Computed values

formula  symmetry  theory  result
Bi3FeO6  Cmc2_1, orthorhombic  r²SCAN+U  volume of the conventional unit cell 617.2 Å³; number of atoms in the cell 40
BaCoN  Pnma  r²SCAN  volume of the conventional unit cell (Z = 20) 1242 Å³; volume per atom 20.70 Å³
TaCl4  C2/m, monoclinic  B3LYP  unit cell volume 1258 Å³; number of atoms in the cell 20; volume per atom 62.88 Å³
PuNi2Ge2  I4/mmm, tetragonal  r²SCAN  unit cell volume 163.1 Å³; number of atoms in the cell 10
ZnHfO2F2  Cm  PBE  unit-cell volume 136.1 Å³; number of formula units Z 2
Nb2Cu3  I4/mmm, tetragonal  PBEsol  volume of the conventional unit cell (10 atoms) 140.4 Å³; volume per atom 14.04 Å³
Na2Al2SiPb  P4mm  PBE  unit cell volume (Z = 1) 143.2 Å³
AgIn2AsSe2  I-4m2, tetragonal  optB88-vdW  cell volume 355.7 Å³; number of formula units Z 2
MoC  F-43m, cubic  PBEsol  volume of the conventional unit cell (Z = 4) 100.0 Å³
Co2Ir  I4/mmm, tetragonal  PW91  cell volume V (Z = 2) 73.33 Å³; volume per atom 12.22 Å³
V3CAs  Cmcm, orthorhombic  r²SCAN+SOC  conventional cell volume 239.6 Å³; number of atoms in the cell 20; volume per atom 11.98 Å³
pyrochlore Y2V2O7  -  r²SCAN+U  unit cell volume (88 atoms) 1001 Å³